Calculated properties

## PdTl<sub>2</sub>Br<sub>3</sub>Cl in Amm2
r2SCAN+rVV10 results
V<sub>zz</sub>(Tl): -3.13 ×10²¹ V/m²
EFG asymmetry parameter η at the Tl site: 0.95
V<sub>zz</sub>(Cl): 15.0 ×10²¹ V/m²
EFG asymmetry parameter η at the Cl site: 0.15
magnitude of C<sub>Q</sub>(Cl): 29.6 MHz
highest-frequency Cl NQR line: 14.8 MHz

## SnIn<sub>2</sub>ZnO<sub>6</sub> in R3
ensemble Monte Carlo (on r2SCAN's valleys corrected by HSE06) results
relative decrease in electron velocity between the peak-velocity field and twice that field: 31 %
maximum of the electron velocity–field curve: 2.76 10⁷ cm/s
E-field to attain 90% of max. electron velocity: 220 kV/cm
electron mobility parallel to the electric field (Monte Carlo): 310 cm²/(V s)
electron peak-velocity field: 290 kV/cm
ensemble-averaged electron energy at a field strength of 300 kV/cm: 1.063 eV

## Ca2PdPt4Si3 in P-4m2
r²SCAN results
ε<sub>2</sub>^inter(3 eV): 8.3
ε<sub>2</sub>^inter(5 eV): 6.8

## Al2Ge2Nd in No. 164
r²SCAN results
width of the hyperbolic frequency range: 0.42 eV
average imaginary part of the interband relative permittivity (800–2500 nm): 15

## PuLaCs<sub>2</sub>S<sub>4</sub> in P2/m
r2SCAN+rVV10 results
conduction-band density-of-states effective mass: 5.7 m₀
effective density of states in the conduction band at 300 K: 3.4e+20 per cm³
CB1–CB2 separation within the CBM spin channel: 0.15 eV
energy separation to the opposite-spin conduction band minimum: 0.52 eV
effective mass (holes): 4.5 m₀
valence-band density-of-states effective mass: 3.0 m₀

## scandium sesquiselenide (Sc<sub>2</sub>Se<sub>3</sub>) in Fddd, +3% strain applied along the [001] axis
r²SCAN results
calculated direct band gap: 0.934 eV
measured: unstrained Sc2Se3 (Fddd): band gap 2.13 eV

## CuLaTeS in P2<sub>1</sub>/c
r2SCAN's bands fitted to HSE06's (with spin-orbit coupling) results
bandgap of the input band structure (HSE06 with SOC): 0.85 eV

## trimanganese silicide (Mn<sub>3</sub>Si) in Fm-3m, biaxially strained by +1% in the (001) plane, cell otherwise fixed
PBEsol+DMFT results
largest lasting magnetic moment of any d shell in the paramagnetic regime: 2.292 Bohr magnetons
largest equal-time local magnetic moment of any d shell: 2.748 Bohr magnetons